Calculations on NaSr2OsTc2O9 (space group No. 12) with r²SCAN yield a formation energy of -2.09 eV per atom.
Calculations on GdHSe (space group No. 187) with r²SCAN yield a formation energy of -1.64 eV per atom.
Calculations on CuNi4O5 (space group No. 87) with r²SCAN yield a formation energy of -1.04 eV per atom.
Calculations on PrRu3Si2 (space group No. 191) with GGA-PBE yield a formation energy of -0.61 eV per atom.
With r²SCAN, we obtain for TmNi3In2 (space group No. 160) a formation energy of -0.33 eV per atom.
With PET-OMat-S (machine-learned potential), we obtain for HfTi2C2N (space group No. 164) a formation energy of -1.21 eV per atom.
Calculations on YGaTe (space group No. 164) with r²SCAN yield a formation energy of -1.01 eV per atom.
With HSE06+D3, we obtain for HgBr (space group No. 139) a formation energy of -0.49 eV per atom. Measurements on HgBr (I4/mmm) find a formation enthalpy of -209 kJ/mol for Hg2Br2 (298 K).
With r²SCAN, we obtain for KMn2H5 (space group No. 23) a formation energy of 0.01 eV per atom.
Calculations on Nd2O2Se (space group P-3m1) with GGA-PBE yield a formation energy of -2.97 eV per atom.
With r²SCAN, we obtain for rock-salt ScS (space group No. 225) a formation energy of -2.11 eV per atom. As measured, ScS (Fm-3m) has a formation enthalpy of -413 kJ/mol, or -2.14 eV/atom (NaCl type, 298 K).
Calculations on SrCu2P4 (space group No. 139) with HSEsol yield a formation energy of -0.43 eV per atom.